Simulation summary

Q: What does DFT-r2SCAN give for monoclinic Pb2AcBr2F5 in No. 12?
A: The density is 7.76 g/cm³, the decomposition energy (negative if stable) is 43 meV atom⁻¹ and the crystal binding energy relative to isolated atoms is 4.53 eV per atom.

Q: What does DFT-r2SCAN give for YHf5N4 in C2/m?
A: The density is 11.87 g/cm³, the decomposition energy (negative if stable) is 106 meV atom⁻¹, the crystal binding energy relative to isolated atoms is 7.01 eV per atom and the density of states at the Fermi energy is 0.34 per eV per atom.

Task: estimate the r2SCAN+rVV10 result for tetragonal Ag2BeSnTe4 in No. 121.
Answer: density 5.95 g/cm³, decomposition energy (negative if stable) 59 meV atom⁻¹ and crystal binding energy relative to isolated atoms 3.14 eV per atom

Q: What does r2SCAN+rVV10 give for monoclinic Ag16Sn7TcSe16S8 in No. 6?
A: The density is 5.63 g/cm³, the decomposition energy (negative if stable) is 75 meV atom⁻¹, the crystal binding energy relative to isolated atoms is 3.36 eV per atom and the density of states at the Fermi energy is 0.00 per eV per atom.

Task: estimate the DFT-r2SCAN result for monoclinic In2Ti2O7 in No. 12.
Answer: density 4.82 g/cm³, decomposition energy (negative if stable) 33 meV atom⁻¹ and crystal binding energy relative to isolated atoms 5.72 eV per atom

Q: What does r2SCAN+rVV10 give for Sr2CdAs2 in Cmc21?
A: The density is 5.10 g/cm³, the decomposition energy (negative if stable) is -73 meV atom⁻¹ and the crystal binding energy relative to isolated atoms is 3.42 eV per atom.

Task: estimate the r2SCAN+rVV10 result for LuAs3O9 in Cc.
Answer: density 4.56 g/cm³, decomposition energy (negative if stable) 72 meV atom⁻¹ and crystal binding energy relative to isolated atoms 4.82 eV per atom

Q: What does r2SCAN+U give for rhombohedral MnOF in No. 166 (remark: elastically unstable)?
A: The density is 4.91 g/cm³.

Task: estimate the DFT-r2SCAN result for tetragonal Mn2AlSn3Si3 in No. 139.
Answer: density 6.09 g/cm³, decomposition energy (negative if stable) 106 meV atom⁻¹, crystal binding energy relative to isolated atoms 3.84 eV per atom and density of states at the Fermi energy 0.24 per eV per atom

Q: What does r2SCAN+rVV10 give for non-crystalline Ge–Te–Se (25 at.% Ge, 36 at.% Te and 39 at.% Se) (remark: a learned potential made the glass)?
A: The density is 4.828 g/cm³, the Young's modulus (Y) is 18.2 GPa, the mean coordination is 2.52, the mean bond length is 2.514 angstrom and the energy of formation ΔEf is -0.0772 eV per atom.

Experimentally, Nb5O12F (orthorhombic) has a density of 5.09 g/cm³ (calculated from X-ray cell).
Task: estimate the DFT-r2SCAN result for orthorhombic Nb5O12F in No. 51.
Answer: density 5.15 g/cm³

Q: What does r2SCAN+U give for Be3FeO4 in P-43m?
A: The density is 3.71 g/cm³ and the decomposition energy (negative if stable) is 209 meV atom⁻¹.

Q: What does DFT-r2SCAN give for rhombohedral Ti2Cr3Fe in No. 166?
A: The density is 6.37 g/cm³.

Task: estimate the DFT-r2SCAN result for monoclinic In3GaP3As in No. 8.
Answer: density 4.849 g/cm³, mean nearest-neighbour distance 2.477 angstrom, length of lattice vector a 13.69 angstrom, b 4.125 angstrom, lattice parameter c 7.164 angstrom and β (conventional cell) 99.89 degrees

Task: estimate the r2SCAN+rVV10 result for Na3AgPdPtSe4 in Pmn21.
Answer: density 6.19 g/cm³, decomposition energy (negative if stable) 23 meV atom⁻¹ and crystal binding energy relative to isolated atoms 3.54 eV per atom

Task: estimate the DFT-r2SCAN result for tetragonal Be4BN in No. 141.
Answer: density 2.36 g/cm³ and crystal binding energy relative to isolated atoms 4.70 eV per atom

Task: estimate the DFT-r2SCAN result for monoclinic Ba2Cu2HfSe5 in No. 12.
Answer: density 6.450 g/cm³, mean nearest-neighbour distance 2.597 angstrom, length of lattice vector a 14.13 angstrom, b 4.115 angstrom, lattice parameter c 9.590 angstrom and β (conventional cell) 115.7 degrees

Q: What does DFT-r2SCAN give for trigonal Ru3Al2Ge in No. 164?
A: The density is 8.97 g/cm³, the decomposition energy (negative if stable) is -17 meV atom⁻¹, the crystal binding energy relative to isolated atoms is 5.60 eV per atom and the density of states at the Fermi energy is 0.54 per eV per atom.

Task: estimate the r2SCAN+rVV10 result for trigonal ScGeSe3 in No. 162.
Answer: density 4.70 g/cm³, decomposition energy (negative if stable) 15 meV atom⁻¹ and crystal binding energy relative to isolated atoms 4.38 eV per atom

Q: What does r2SCAN+rVV10 give for non-crystalline Ge–Sb–Te (22 at.% Ge, 48 at.% Sb and 30 at.% Te) (remark: a learned potential made the glass)?
A: The density is 5.865 g/cm³, the Young's modulus (Y) is 29.942 GPa, the mean coordination is 3.043, the mean bond length is 2.789 angstrom and the energy of formation ΔEf is 0.091 eV per atom.

Experimentally, CrO2 (rutile, P42/mnm) has a density of 4.89 g/cm³ (X-ray density).
Task: estimate the r2SCAN+U result for orthorhombic CrO2 (chromium dioxide) in No. 61.
Answer: density 4.70 g/cm³, decomposition energy (negative if stable) 66 meV atom⁻¹ and density of states at the Fermi energy 0.25 per eV per atom

Q: What does r2SCAN+rVV10 give for tetragonal Ba3CaTi4O12 in No. 107?
A: The density is 5.53 g/cm³, the decomposition energy (negative if stable) is 25 meV atom⁻¹ and the crystal binding energy relative to isolated atoms is 6.61 eV per atom.

Task: estimate the r2SCAN+U result for monoclinic ZnCoF5 in No. 15 (remark: elastically unstable).
Answer: density 4.29 g/cm³

Q: What does a learned potential give for non-crystalline Ge–Si–As–Te–Se (24 at.% Ge, 13 at.% Si, 19 at.% As, 9.7 at.% Te and 34.3 at.% Se)?
A: The density is 4.289 g/cm³, the atomic density is 34.545 atoms/nm³ and the mean coordination number ⟨r⟩ is 2.950.